Calculations on CsCrF3 [I4/mcm] with DFT (r2SCAN) yield a net moment of 0.0 μB/atom.

With r²SCAN+U, we obtain for LiCrGeO4 [Cmcm] a net moment of 0.0 μB/atom.

Calculations on Zr3Cd [Pm-3m] with r²SCAN+rVV10 yield a net moment of 0.0 μB/atom.

With hybrid DFT (HSE06), we obtain for K2TlI [R-3m] a net moment of 0.0 μB/atom.